First-principles data

crystal	symmetry	theory	remark	result
La6Zn5Sn	Cmmm	r2SCAN	-	cell volume (Z = 2) 658.3 Å³
AlGaO8Sc2Zn2	Pm, No. 6	PBEsol	-	cell volume (14 atoms) 154.4 Å³
AsBa2BiZn	P21/m, No. 11	r2SCAN	-	cell volume (10 atoms) 363.1 Å³; volume per atom 36.31 Å³
Ge2SiSn3	P3m1, No. 156	LDA	-	cell volume 160.6 Å³; number of formula units Z 1; volume per atom 26.77 Å³
As2CaFeNi	I-4m2, No. 119	r2SCAN	-	cell volume 173.8 Å³; number of formula units Z 2; volume per atom 17.38 Å³
Al2CaO4	P21/m, No. 11	HSE06	-	cell volume 144.3 Å³; number of formula units Z 2
Tl4TiSnF12	P-3m1	MACE-MPA-0 (machine-learned potential)	-	cell volume (Z = 1) 322.3 Å³
AlScTe3	P21/m, No. 11	PET-OMAD-S+D3(BJ) (machine-learned potential)	-	cell volume 292.1 Å³; number of atoms in the cell 10
BiS6Sc3	P21/m, No. 11	r2SCAN	-	cell volume (20 atoms) 420.0 Å³
MoTaW2	P4/mmm, No. 123	PBEsol	-	cell volume (4 atoms) 63.98 Å³
AlMo	R-3m, No. 166	EAM (force field)	doubtful: it relaxed to a cell whose proportions differ from the given one's by over 8%	cell volume (hexagonal axes, 6 atoms) 103.3 Å³
Ba2K3O6W	P-1, No. 2	r²SCAN+U	-	cell volume 215.2 Å³; number of formula units Z 1; volume per atom 17.93 Å³